Ca2 In1 N1 in R-3m | r2SCAN meta-GGA | Re ε_r at 633 nm wavelength: -3.8 | imaginary part of the dielectric function at 633 nm: 3.9
Co1 Fe1 P2 Sc1 in I-4m2 | r2SCAN meta-GGA | Re ε_r at 633 nm wavelength: 3.8 | imaginary part of the dielectric function at 633 nm: 17
Al1 Ba2 Ca1 Sn2 in Ibam | r2SCAN meta-GGA | Re ε_r at 633 nm wavelength: 13 | imaginary part of the dielectric function at 633 nm: 17
Y2Pt2Cu in Immm | r2SCAN meta-GGA | Re ε_r at 633 nm wavelength: -2.2 | imaginary part of the dielectric function at 633 nm: 16
Ag2 Ba1 Mg4 in P42/mnm | r2SCAN meta-GGA | Re ε_r at 633 nm wavelength: -13 | imaginary part of the dielectric function at 633 nm: 19
Ta2PtAl in P4mm | r2SCAN meta-GGA | Re ε_r at 633 nm wavelength: 2.8 | imaginary part of the dielectric function at 633 nm: 33
Mg2In9Bi in P4/mmm | r2SCAN meta-GGA | Re ε_r at 633 nm wavelength: -41 | imaginary part of the dielectric function at 633 nm: 20
Rh6 Si4 Zr1 in P-6m2 | r2SCAN meta-GGA | Re ε_r at 633 nm wavelength: 5.6 | imaginary part of the dielectric function at 633 nm: 21
As1 Sn5 Te4 in I4 | r²SCAN+rVV10 | Re ε_r at 633 nm wavelength: -23 | imaginary part of the dielectric function at 633 nm: 51
Ba3 In1 Rh1 in C2/m | r2SCAN meta-GGA | Re ε_r at 633 nm wavelength: 0.96 | imaginary part of the dielectric function at 633 nm: 14
Ni2 Pd1 Sc4 in R-3m | r2SCAN meta-GGA | Re ε_r at 633 nm wavelength: -1.7 | imaginary part of the dielectric function at 633 nm: 12
Ir3 Ni1 Si2 in P-4m2 | r2SCAN meta-GGA | Re ε_r at 633 nm wavelength: -9.7 | imaginary part of the dielectric function at 633 nm: 13
Pd1 Si3 Y2 in Imm2 | r2SCAN meta-GGA | Re ε_r at 633 nm wavelength: 2.2 | imaginary part of the dielectric function at 633 nm: 14
MgTiZn2 in Fm-3m | r2SCAN meta-GGA | Re ε_r at 633 nm wavelength: 2.0 | imaginary part of the dielectric function at 633 nm: 17
Co3 Ge1 in Fm-3m | r2SCAN meta-GGA | Re ε_r at 633 nm wavelength: 3.4 | imaginary part of the dielectric function at 633 nm: 29
Ag1 La2 Pd5 in I4/mmm | r2SCAN meta-GGA | Re ε_r at 633 nm wavelength: 13 | imaginary part of the dielectric function at 633 nm: 21